r2SCAN+rVV10 run on C24H28LiN8S4Sm in I-4 finished: unit cell volume = 1422 Å³, number of atoms in the cell = 132, volume per atom = 10.77 Å³
r2SCAN run on Mg2OS in Pmmn finished: unit cell volume (Z = 2) = 110.9 Å³
HSEsol run on cubic Laves phase LaAl2 in Fd-3m finished: volume of the conventional unit cell (Z = 8) = 527.3 Å³
r2SCAN+rVV10 run on Cs2LiYBi2 in Ibam finished: unit-cell volume (24 atoms) = 978.5 Å³
PET-OMAD-S (machine-learned potential) run on GeSiC2 in P-4m2 finished: cell volume = 44.36 Å³, number of formula units Z = 1, volume per atom = 11.09 Å³
PET-OMat-S (machine-learned potential) run on AgZnTe2 in I-42d finished: unit cell volume (16 atoms) = 489.6 Å³
r2SCAN run on Cd2In4Bi3 in R-3m finished: volume of the conventional unit cell (hexagonal axes, 27 atoms) = 764.4 Å³
RPBE run on Ba6Ge25 in P4132 finished: cell volume V = 3368 Å³, number of atoms in the cell = 124
MACE-MPA-0 (machine-learned potential) run on zinc blende FeN finished: conventional cell volume (8 atoms) = 77.49 Å³
r2SCAN run on Ba2CuS3 in Pnma finished: volume of the conventional unit cell (Z = 4) = 629.8 Å³
r2SCAN run on CaMgPt in Pnma finished: volume of the unit cell (12 atoms) = 259.6 Å³
SG4 run on SrCaPtCu in F-43m finished: conventional cell volume (Z = 4) = 362.8 Å³